First-principles data

| crystal | symmetry | method | result |
|---|---|---|---|
| SrRhSi₃ | I4mm | OFR2 | volume of the unit cell (10 atoms) 179.5 Å³ |
| In2AlGaO6 | R3 | RPBE+D3 | volume of the unit cell (hexagonal axes) 338.3 Å³; number of formula units Z 3 |
| Mn₇O₈ | I4̄ | r²SCAN+U | volume of the unit cell 390.6 Å³; number of atoms in the cell 30 |
| MoRh2Cu | I4/mmm | HSE06 | volume of the unit cell 107.7 Å³; number of atoms in the cell 8 |